compound; space group; case; theory; remark; result
AlVO4; C2221; -; r2SCAN meta-GGA; -; energy offset between the first and second valence bands 0.00 eV
BaZnCr2O8; R-3; -; r²SCAN + SOC; -; "spin-orbit-induced spin splitting in the valence band 0.00 meV; valence-band spin-splitting coefficient α 0.00 eV Å; spin splitting of the conduction band 0.00 meV; spin-splitting coefficient α for conduction electrons 0.00 eV Å"
SrMg2InSn2; P-3m1; -; r2SCAN meta-GGA; -; ΔEf -0.4 eV atom⁻¹
In3SnO6; R-3; -; r2SCAN meta-GGA; -; "Sn–O nearest-neighbor distance 2.09 angstrom; In–O nearest-neighbor distance 2.17 angstrom"
Na2Po5; C2/m; -; r²SCAN+rVV10; -; average imaginary part of the interband relative permittivity (800–2500 nm) 16
Ra3RhO6; C2/m; -; r2SCAN meta-GGA; -; atomic volume 18 Å^3/atom
Ni9Ge2Sb; P4/mmm; -; r2SCAN meta-GGA; -; "avg. Bader vol. (Ni) 10.9 Å^3; avg. Bader vol. (Ge) 12.6 Å^3; avg. Bader vol. (Sb) 15.6 Å^3"
C24H32Lu2O22; P-1; -; HSE06 hybrid DFT; -; "calculated Eg^dir 4.23 eV; calculated SOC-corrected band gap 4.17 eV"
AgScSe2; P-421m; -; r2SCAN meta-GGA; -; "Pugh's ductility index (B/G) 2.20; longitudinal wave velocity 4.23 km s⁻¹; transverse sound velocity 2.25 km s⁻¹; average elastic wave velocity vm 2.51 km s⁻¹; θD 267 K; minimum phonon thermal conductivity 0.62 W/(m·K)"
Sm2O2Te; I4/mmm; -; r2SCAN meta-GGA; 4f levels left out; "dE_g/dP 23.6 meV/GPa; calculated ∂Eg/∂(ln V) -1.91 eV; bulk modulus (K) 81.0 GPa"
(0 1 0)-oriented C12H16CuN4O4 surface; P21/c; terminated by a half layer of H over H, H, H, O, CO, C, C2H3, C, N, CuC2H2N2, N, C, C2H3, C, CO, O, H, H, H, 2 H and H, from the bulk band edges; r²SCAN+rVV10; -; surface EA 3.3 eV
alpha-aluminum oxide; R-3c; Si_{Al}-V_{O} complex; PBE0; Si_Al–v_O can rearrange into a lower defect; "(3+/2+) defect level above the top of the valence band 3.46 eV; (2+/1+) defect level above the top of the valence band 3.77 eV; (1+/1−) defect level above the top of the valence band 6.67 eV; (1−/2−) defect level above the top of the valence band 7.28 eV"